First-principles data

r2SCAN run on GaGe2Si4As (R3m, no. 160) finished: cell volume V (hexagonal axes, Z = 3) = 512.6 Å³
PET-MAD-S 1.6 (machine-learned potential) run on SnSi2Ge3 (P3m1) finished: cell volume V (Z = 1) = 142.4 Å³, volume per atom = 23.73 Å³
PBEsol run on Si5C (I-4m2, no. 119) finished: cell volume V = 196.0 Å³, number of atoms in the cell = 12
r2SCAN run on ZnBa2O2Cl2 (C2/m, no. 12) finished: cell volume V (Z = 2) = 326.2 Å³
PBEsol run on WNb (Pm-3m, no. 221) finished: cell volume V (2 atoms) = 32.93 Å³
r2SCAN run on CdMgSe2 (P-4m2, no. 115) finished: cell volume V (4 atoms) = 110.1 Å³
r2SCAN run on SnAl23B8N32 (P1, no. 1) finished: cell volume V (128 atoms) = 1253 Å³
r2SCAN run on Co3V3O (Fd-3m, no. 227) finished: cell volume V (Z = 16) = 1244 Å³